Calculated properties

BiSb7Te12 (C2/m, no. 12), Eu_Bi; r2SCAN+rVV10 with HSE06 band edges (remark: further charges may be stable); no. of unpaired electrons for defect charge -1 7
2H-WS2 (P63/mmc), S on W's site; r2SCAN+rVV10 with HSE06 band edges; no. of unpaired electrons for defect charge 0 0.00; no. of unpaired electrons for defect charge -1 1; no. of unpaired electrons for defect charge -2 0.00
Cd2TeSe (P-4m2, no. 115), substitutional vanadium impurity at the cadmium site; r2SCAN+rVV10 with HSE06 band edges (remark: further charges may be stable); no. of unpaired electrons for defect charge +1 2; no. of unpaired electrons for defect charge 0 3
CdAg2SiTe2Se2 (C2, no. 5), Fe_Cd; r2SCAN+rVV10 with HSE06 band edges; no. of unpaired electrons for defect charge +1 5; no. of unpaired electrons for defect charge 0 4
Nb2O13Se4 (Pc, no. 7), Ta_Nb, on the 2a site, fractional coordinates 0.35, 0.49, 0.89; r2SCAN with HSE06 band edges; no. of unpaired electrons for defect charge +3 1; no. of unpaired electrons for defect charge +2 0.00; no. of unpaired electrons for defect charge +1 1; no. of unpaired electrons for defect charge 0 0.00
TaCoSr2O6 (Fm-3m, no. 225), Ni_Ta; r2SCAN with HSE06 band edges (remark: further charges may be stable); no. of unpaired electrons for defect charge -1 2; no. of unpaired electrons for defect charge -2 3; no. of unpaired electrons for defect charge -3 2
TiMgCu2S4 (I-42m, no. 121), Ti_Mg; r2SCAN with HSE06 band edges; no. of unpaired electrons for defect charge +2 0.00; no. of unpaired electrons for defect charge +1 1; no. of unpaired electrons for defect charge 0 2; no. of unpaired electrons for defect charge -1 3
Sr2LaGaO5 (Fmmm), Li on Sr's site, site 8g at 0.17 0 0; r2SCAN with HSE06 band edges; no. of unpaired electrons for defect charge +1 0.00; no. of unpaired electrons for defect charge 0 1; no. of unpaired electrons for defect charge -1 0.00
MgSr2BaSi2O8 (P-3m1, no. 164), V_Ba; r2SCAN with HSE06 band edges (remark: further charges may be stable); no. of unpaired electrons for defect charge -1 1; no. of unpaired electrons for defect charge -2 0.00
MgCu2SiS4 (I-42m, no. 121), V_Mg; r2SCAN with HSE06 band edges; no. of unpaired electrons for defect charge -1 1; no. of unpaired electrons for defect charge -2 0.00
Rb3GePSe7 (P-1), Sb on Se's site, site 2i at 0.04 0.93 0.69; r2SCAN+rVV10 with HSE06 band edges; no. of unpaired electrons for defect charge +1 0.00; no. of unpaired electrons for defect charge 0 1; no. of unpaired electrons for defect charge -1 0.00
Hf2N2S (P-3m1, no. 164), C_N; r2SCAN with HSE06 band edges (remark: further charges may be stable); no. of unpaired electrons for defect charge +2 1; no. of unpaired electrons for defect charge 0 1; no. of unpaired electrons for defect charge -1 0.00
ZnCdSe2 (Cm, no. 8), Se_i; r2SCAN+rVV10 with HSE06 band edges; no. of unpaired electrons for defect charge +1 1; no. of unpaired electrons for defect charge 0 0.00
MoY6O12 (R-3, no. 148), V_Y; r2SCAN with HSE06 band edges (remark: further charges may be stable); no. of unpaired electrons for defect charge +1 0.00; no. of unpaired electrons for defect charge -2 1; no. of unpaired electrons for defect charge -3 0.00
Hf2Y2O5Se2 (I4/mmm, no. 139), Hf_Y; r2SCAN with HSE06 band edges (remark: further charges may be stable); no. of unpaired electrons for defect charge +1 0.00; no. of unpaired electrons for defect charge 0 1
Ag2MgGeO4 (I-4), Ag on Mg's site; r2SCAN with HSE06 band edges; no. of unpaired electrons for defect charge 0 1; no. of unpaired electrons for defect charge -1 0.00
Zn3Mg2SeS4 (I-4m2, no. 119), V_Zn, on the 2a site, fractional coordinates 0, 0, 0; r2SCAN with HSE06 band edges (remark: further charges may be stable); no. of unpaired electrons for defect charge +4 0.00; no. of unpaired electrons for defect charge +2 0.00; no. of unpaired electrons for defect charge 0 0.00; no. of unpaired electrons for defect charge -1 1; no. of unpaired electrons for defect charge -2 0.00
CuPt-ordered AlGaAs2, V_Al; r2SCAN with HSE06 band edges (remark: further charges may be stable); no. of unpaired electrons for defect charge +1 0.00; no. of unpaired electrons for defect charge -1 2; no. of unpaired electrons for defect charge -2 1; no. of unpaired electrons for defect charge -3 0.00
BiB2O4F (P3_2, no. 145), N_O, on the 3a site, fractional coordinates 0.15, 0.35, 0.6; r2SCAN with HSE06 band edges; no. of unpaired electrons for defect charge +1 0.00; no. of unpaired electrons for defect charge 0 1; no. of unpaired electrons for defect charge -1 0.00
GeTe2O6 (P2_1/c, no. 14), Cr_Te; r2SCAN with HSE06 band edges; no. of unpaired electrons for defect charge +2 0.00; no. of unpaired electrons for defect charge +1 1; no. of unpaired electrons for defect charge 0 2; no. of unpaired electrons for defect charge -1 3; no. of unpaired electrons for defect charge -2 4
MoMgTeO6 (P2_12_12, no. 18), Mo_Te; r2SCAN+rVV10 with HSE06 band edges (remark: further charges may be stable); no. of unpaired electrons for defect charge +2 0.00; no. of unpaired electrons for defect charge +1 1; no. of unpaired electrons for defect charge 0 2; no. of unpaired electrons for defect charge -1 3
MgGeN2 (I-42d, no. 122), Ni_Mg; r2SCAN with HSE06 band edges; no. of unpaired electrons for defect charge +2 2; no. of unpaired electrons for defect charge +1 3; no. of unpaired electrons for defect charge 0 2; no. of unpaired electrons for defect charge -1 1
magnesite (MgCO3), Cl_O; r2SCAN with HSE06 band edges; no. of unpaired electrons for defect charge +1 0.00; no. of unpaired electrons for defect charge 0 1; no. of unpaired electrons for defect charge -1 0.00
delafossite LaCuO2 (R-3m), interstitial H; r2SCAN with HSE06 band edges (remark: further charges may be stable); no. of unpaired electrons for defect charge +1 0.00; no. of unpaired electrons for defect charge 0 1; no. of unpaired electrons for defect charge -1 0.00